| compound | space group | system | method | result | expt. |
|---|---|---|---|---|---|
| Sc6FeTe2 | P-62m | - | r2SCAN | E_form -0.7 eV atom⁻¹ | - |
| Sr2HgAs2 | Pmmn | - | HSE06 | calculated direct band gap 0.58 eV | - |
| LiMnCrO4 | Imma | - | r²SCAN+U | largest local moment 2.67 μ_B; magnetisation μ0M 0.00 T; E(lowest non-FM order) − E(FM) -4 meV per magnetic atom | - |
| ordered InTe0.25Se0.25S0.5 | P3m1 | -1.5% biaxial strain in the (0001) plane, indexed on the ordered cell | PBE+D3(BJ) | calculated gap between the highest occupied and lowest unoccupied levels 0.147 eV | - |
| rhombohedral barium titanate | R3m | external pressure of 7.5 GPa | PW91 | calculated band gap 2.1 eV | BaTiO3 (perovskite, P4mm) at ambient pressure: band gap 3.3 eV (approximate) |
| Cs2P4O11 | C2 | - | r2SCAN | mass density 3.06 g/cm³; E_compound − E_competing phases -15 meV per atom; energy of cohesion 5.04 eV atom⁻¹ | - |
| CoIr | P4/mmm | - | r2SCAN | mass density 16.51 g/cm³; E_compound − E_competing phases 67 meV per atom; energy of cohesion 5.86 eV atom⁻¹; DOS at EF 0.96 per eV per atom | - |
| ordered Ga0.5Al0.5N | R-3m | - | LDA | calculated min. direct gap 2.891 eV | - |
| LaGa2 | P6/mmm | - | r2SCAN | density of states N(E) averaged over approximately EF ± 0.2 eV 0.447 states/eV per atom; average Fermi velocity 5.213 10⁵ m/s | - |
| 3R-molybdenum disulfide | - | two-dimensional (2D) nanosheet, 1L | PET-MAD-S 1.6+D3(BJ) (machine-learned potential) | cleavage energy 0.5 J m-2 | - |
| RhIr | P4/mmm | - | r2SCAN | E_form 0.0 eV atom⁻¹ | - |
| ordered GaSb0.5P0.5 | P-4m2 | - | LDA | mean atomic volume 24 Å³/atom | - |
| LaCuZnAsP | P3m1 | - | r2SCAN | mass density 6.13 g/cm³; E_compound − E_competing phases -8 meV per atom; energy of cohesion 4.00 eV atom⁻¹ | - |
| Rb2InGaH4 | Pmma | - | r2SCAN | mass density 3.41 g/cm³; E_compound − E_competing phases 14 meV per atom; energy of cohesion 2.27 eV atom⁻¹ | - |
| KFeMo2O8 | P-3m1 | gap: HSE06, wavelength: 589, thickness: 500 | r²SCAN+U | calculated Kane energy parameter of the lowest vertical band-to-band transition 0.00 eV | - |
| Rb3U4O12 | P4mm | - | r²SCAN+U | mass density 7.32 g/cm³ | - |